First-principles data

cubic V6RuCo (Pm-3) by r2SCAN -> conventional cell volume 102.8 Å³, number of atoms in the cell 8
trigonal LiTiON (P-3m1) by r2SCAN+rVV10 -> cell volume V 83.36 Å³, number of atoms in the cell 8
tetragonal ordered InAs0.5P0.5 (P-4m2) by GFN1-xTB (tight binding) -> unit cell volume 109.0 Å³, number of atoms in the cell 4, volume per atom 27.24 Å³
tetragonal Mn2PtPdNi2 (P4/mmm) by r2SCAN -> cell volume (Z = 1) 80.67 Å³
hexagonal Ba2PdCuP2 (P-6m2) by r2SCAN -> unit cell volume 143.5 Å³, number of atoms in the cell 6
trigonal MgZnO2 (P3m1) by rigid-ion Morse (force field) -> unit-cell volume 94.99 Å³, number of formula units Z 2, volume per atom 11.87 Å³
rhombohedral NaVCl6 (R-3) by PET-OMAD-S (machine-learned potential) -> cell volume (hexagonal axes) 607.7 Å³, number of formula units Z 3
rock-salt TbN by vdW-DF2 -> volume of the unit cell (Z = 4) 127.8 Å³
pyrite-type PdS2 (Pa-3) by PET-OMat-S (machine-learned potential) -> cell volume (Z = 4) 210.7 Å³
monoclinic K2LiAgThO4 (Cm) by r2SCAN -> unit cell volume 300.3 Å³, number of formula units Z 2, volume per atom 16.68 Å³
orthorhombic BaAu2GeSe4 (I222) by r2SCAN+rVV10 -> volume of the unit cell (Z = 2) 441.6 Å³
SrCaCd4P4 (C2/m) by PET-OMAD-S (machine-learned potential) -> unit cell volume (20 atoms) 448.3 Å³
Ca3NiIrO6 (R-3c) by PBE+U -> unit cell volume (hexagonal axes) 815.1 Å³, number of atoms in the cell 66, volume per atom 12.35 Å³
monoclinic K2AuCuTe2 (C2/m) by LDA -> unit cell volume 374.9 Å³, number of formula units Z 2
orthorhombic Mo5Ru3 (Cmmm) by PBEsol -> volume of the unit cell (Z = 2) 235.6 Å³
monoclinic La2Au2Cu (C2/m) by PET-MAD-S 1.6 (machine-learned potential) -> unit-cell volume 484.3 Å³, number of formula units Z 4